Computed values

Crystal  Space group  Case  Theory  Remark  Result
C$_{3}$H$_{6}$AgClN$_{4}$  Pnma, #62  -  r²SCAN+rVV10  -  electron DOS effective mass 5.2 m_e; 300 K effective density of conduction-band states N$_{C}$ 3e+20 cm⁻³; gap to the next-higher conduction band 0.00 eV; effective hole mass 3.7 m_e; valence band DOS mass 9.5 m_e; hole effective density of states (Nv) at 300 K 7.4e+20 cm⁻³
YCuSe2  C2/m  Se vacancy, site 4i at 0.38 0 0.71  r²SCAN with HSE06 band edges  further charges may be stable  zero-phonon line energy E$_{ZPL}$ for capture of an electron by the defect with charge +2 1.07 eV; Franck–Condon relaxation energy on electron trapping by the +2 charge state 0.44 eV; average phonon energy for electron capture in charge state +2 15 meV; HR factor S, lower limit (e⁻ capture, charge state +2) 29.2; classical electron capture barrier for charge state +2 0.23 eV; luminescence band maximum for radiative capture of an electron by the defect with charge +2 0.63 eV
ordered Mg$_{0.8}$Zn$_{0.2}$O  C2/m, #12  interstitial oxygen  r²SCAN with HSE06 band edges  -  ZPL (h⁺ capture at q = -2) 4.18 eV; structural relaxation energy after a defect of charge -2 captures a hole 1.84 eV; mean phonon energy of the q → q + 1 hole-capture transition with q = -2 54 meV; lower limit of the Huang-Rhys parameter for hole capture at q = -2 34.4; classical activation energy for non-radiative capture of a hole by the defect with charge -2 0.75 eV; emission peak energy for radiative hole capture in charge state -2 2.34 eV
γ′-Fe4N  Pm-3m  -  r²SCAN  -  N(E$_{F}$) 0.48 per eV per atom
Al$_{2}$CuAsSe$_{2}$  I$\bar{4}$m2, #119  -  r²SCAN  -  wavenumber of the most intense Raman band 163 cm-1; area percentage of the strongest Raman peak 55; differential Raman cross section per unit volume of the strongest line 1900 ×10⁻⁹ per cm per sr; total Raman scattering efficiency 3400 ×10⁻⁹ per cm per sr; orientationally averaged clamped-ion permittivity 7.35
non-crystalline Al$_{25}$Si$_{12.5}$O$_{62.5}$  -  interstitial oxygen, averaged over sites  r²SCAN  the same calculation in HSE06 failed its lab check; a learned potential made the glass  (+1/0) charge transition level above the VBM 0.16 eV; (0/-1) charge transition level above the VBM 1.39 eV; (-1/-2) charge transition level above the VBM 1.21 eV; (0/-2) charge transition level above the VBM 1.30 eV
ZrO$_{2}$–crystalline Ni$_{3}$Ru interface, with 4.5 interfacial O atoms per nm²  -  -  r²SCAN  a learned potential made the glass  Φ$_{m}$ of the separated electrode 5.964 eV; unrelaxed work of adhesion 2.067 J/m²
AgCl(100) with a cubic TaN(100) overlayer  -  -  r²SCAN+rVV10  -  minimum interfacial distance 2.50 angstrom; interface dipole potential -1.76 eV
AlTiZr  Cmcm, #63  -  r²SCAN  -  calculated E$_{gap}$ 0.0 eV
NbCuBa$_{2}$O$_{6}$  Fm$\bar{3}$m, #225  -  r²SCAN  -  magnetization M 0.0 Bohr magnetons per atom
ordered InAs$_{0.5}$P$_{0.5}$  I$\bar{4}$2d, #122  oxygen-for-arsenic substitution, at the chemical potential limit most favorable to the defect  r²SCAN+rVV10 with HSE06 band edges  -  energy of defect formation with the Fermi level at the gap centre 1.60 eV
TeSe4  Cc  -  HSE06 with spin–orbit coupling  -  600 K thermoelectric power (TEP) without doping 284 μV/K; 900 K thermoelectric power (TEP) without doping 216 μV/K
Cu$_{3}$AsS  P2$_{1}$/m, #11  -  r²SCAN  -  mean Bader atomic volume of copper 12.9 Å³; mean Bader atomic volume of arsenic 20.8 Å³; mean Bader atomic volume of sulfur 23.9 Å³
ordered HfS$_{1.5}$Te$_{0.5}$  C2/m, #12  -  rev-vdW-DF2  doubtful: it includes the strain energy of another functional's geometry  formation energy -1.6 eV per atom
Ti$_{3}$SiO  Cmcm, #63  -  r²SCAN  -  electron–phonon coupling constant λ 0.26; percentage of the electron-phonon coupling constant λ from the three lowest branches 19 %; T$_{c}$ 0.00 K; anisotropic superconducting transition temperature 0.00 K; phonon-enhanced Sommerfeld coefficient 5.3 mJ/(K² mol of formula units); spin-summed Fermi-level DOS 0.36 per eV per atom
Co$_{2}$VScSb$_{2}$  Pmn2$_{1}$, #31  -  r²SCAN  -  energy spacing of the two uppermost valence bands 0.08 eV
Rh$_{2}$CoFe$_{5}$  I4/mmm, #139  -2.25% equibiaxial strain in (001)  r²SCAN  -  density of states N(E) averaged over approximately E$_{F}$ ± 0.2 eV 0.288 states/eV per atom; degree of spin polarisation around E$_{F}$ -12.93 %; maximum site-projected spin moment 3.181 Bohr magnetons; E$_{strained}$ − E$_{unstrained}$ 11.87 meV atom⁻¹; mean in-plane stress σ$_{∥}$ (positive = tensile) -6.672 GPa
ordered NiGe$_{0.75}$Si$_{0.25}$  P2$_{1}$/m, #11  -  PBEsol  -  Drude plasma energy 5.0 eV; rms Fermi velocity 0.67 ×10⁶ m/s; spin-summed Fermi-level DOS 0.27 per eV per atom; electron–phonon coupling constant λ 0.21; transport electron-phonon coupling constant 0.25; energy below which phonons contribute 50% of the transport coupling constant λ$_{tr}$ 18 meV
Rb$_{3}$Ge$_{2}$Br$_{5}$Cl$_{2}$  I4/mmm, #139  -  r²SCAN+rVV10  -  volume per atom 33 Å^3/atom
ScOF  Pbca, #61  -  r²SCAN  -  energy above the hull (EAH) 27 meV atom⁻¹; cohesive energy 6.63 eV per atom; density 3.95 g/cm3
Ga$_{3}$Li$_{2}$N$_{3}$H$_{2}$(01$\bar{1}$5) surface  R3m, #160  -  r²SCAN  may be polar  specific surface energy 1.4 J/m²
Ga$_{3}$MgSc$_{5}$  P6$_{3}$/mcm, #193  -  r²SCAN  -  modulus of the gallium nuclear quadrupole coupling e²Qq/h 15.6 MHz; highest Ga NQR frequency 7.89 MHz
TiMn$_{3}$Na$_{4}$Se$_{8}$  R$\bar{3}$m, #166  -  HSE06  -  calculated E$_{g}$ (one spin channel) 1.83 eV
HfHSBr  R3m, #160  -  r²SCAN+rVV10  -  formation energy -1.4 eV per atom